DFT results

* hexagonal Ti$_{4}$GaPN$_{2}$ in No. 187: r2SCAN V$_{zz}$(Ga) -15.3 ×10²¹ V/m², (V$_{xx}$ − V$_{yy}$)/V$_{zz}$ at the Ga site 0.00, magnitude of C$_{Q}$(Ga) 63.2 MHz, highest-frequency Ga NQR line 31.6 MHz, V$_{zz}$(P) -2.66 ×10²¹ V/m², (V$_{xx}$ − V$_{yy}$)/V$_{zz}$ at the P site 0.00
* tetragonal BaRh$_{2}$GeAs in No. 107: r2SCAN V$_{zz}$(Ba) -9.81 ×10²¹ V/m², (V$_{xx}$ − V$_{yy}$)/V$_{zz}$ at the Ba site 0.00, magnitude of C$_{Q}$(Ba) 56.0 MHz, highest-frequency Ba NQR line 28.0 MHz, V$_{zz}$(Rh) 0.99 ×10²¹ V/m², (V$_{xx}$ − V$_{yy}$)/V$_{zz}$ at the Rh site 0.38
* orthorhombic Rb$_{2}$NaInSb$_{2}$ in No. 72: r²SCAN+rVV10 V$_{zz}$(Sb) -23.1 ×10²¹ V/m², (V$_{xx}$ − V$_{yy}$)/V$_{zz}$ at the Sb site 0.02, magnitude of C$_{Q}$(Sb) 304 MHz, highest-frequency Sb NQR line 91.2 MHz
* orthorhombic MoPt$_{2}$ in No. 71: r2SCAN V$_{zz}$(Mo) 2.46 ×10²¹ V/m², (V$_{xx}$ − V$_{yy}$)/V$_{zz}$ at the Mo site 0.08, magnitude of C$_{Q}$(Mo) 1.31 MHz, highest-frequency Mo NQR line 0.392 MHz